At the r2SCAN+rVV10 level, Pm-3m KTaO3(100) grown on Fd-3m C(100) shows a work per unit area to separate the interface into two free surfaces of 1.27 J m⁻², a smallest cross-interface atomic separation of 1.31 Å and an interfacial dipole energy of -3.48 eV.

At the r2SCAN meta-GGA level, Mg6In5Ga [C2/m] shows an indium 5s occupation number per atom of 1.5, a barycentre of the filled part of the In 5s band referenced to the Fermi energy of -5.15 eV, an indium 5p occupation number per atom of 2.6, a barycentre of the filled part of the In 5p band referenced to the Fermi energy of -2.91 eV, a gallium 4s occupation number per atom of 1.6 and a barycentre of the filled part of the Ga 4s band referenced to the Fermi energy of -5.58 eV.

According to r2SCAN meta-GGA, aluminum selenite [P6_3/m] has an average phonon frequency of the Al atoms of 407 1/cm, an average phonon frequency of the Se atoms of 276 1/cm and an average phonon frequency of the O atoms of 471 1/cm.

At the r2SCAN meta-GGA level, Cu4Te3S [Pmn2_1] shows a plasma frequency ω_p of 3.53 eV, a root-mean-square Fermi velocity of 3.84 ×10⁵ m/s, a product of resistivity and mean free path of 16.7 ×10⁻¹⁶ Ω m², a lowest free-carrier plasma energy of 3.38 eV, a largest intraband plasma frequency of 3.77 eV and a resistivity scaling figure of merit ρλ for the best axis of 14.2 ×10⁻¹⁶ Ω m².

According to r2SCAN+rVV10, tetragonal TlInSe2 [I4/mcm] (at 300 K) has a phonon frequency below which 50% of the heat is carried of 44 1/cm and a phonon frequency below which 90% of the heat is carried of 123 1/cm.

According to r2SCAN+rVV10, Fr3AuPo [P6_3/m] has a reflection dip wavelength λ_dip of 690 nm and a reflectivity at the bottom of the spectral dip of 12 %.

According to r2SCAN meta-GGA, Sr2Pd4Ga3Si [P-4m2] has a palladium 4d occupation number per atom of 9.3, a barycentre of the filled part of the Pd 4d band referenced to the Fermi energy of -3.48 eV, a gallium 4s occupation number per atom of 1.4, a barycentre of the filled part of the Ga 4s band referenced to the Fermi energy of -6.48 eV, a gallium 4p occupation number per atom of 2.2 and a barycentre of the filled part of the Ga 4p band referenced to the Fermi energy of -2.72 eV.

At the r2SCAN meta-GGA level, ZrCuGa5 [P4/mmm] shows an unscreened Drude plasma frequency ħω_p of 6.13 eV, a lowest principal unscreened plasma frequency of 5.39 eV, an energy of the lowest-lying plasmon of 14.71 eV, a LSPR quality factor −ε′/ε″ (λ = 633 nm) of 0.32, an α_s (opaque sample) of 31 % and a visible transmittance T_vis at a film thickness of 10 nm of 17 %.